We ran PET-OMAD-S (machine-learned potential) on tetragonal Al4NPAs2 (P-4m2) and found that its formation energy is -0.51 eV per atom.

When C15H12Br2N2O3 (Cc) is calculated with r2SCAN+rVV10, the formation energy is -0.14 eV per atom.

We ran r2SCAN+U+rVV10 on CsW3Br3Cl4 (P-31c) and found that its formation energy is -0.85 eV per atom.

When monoclinic hafnium sulfide HfS3 (P2_1/m) is calculated with r2SCAN+rVV10, the formation energy is -1.39 eV per atom.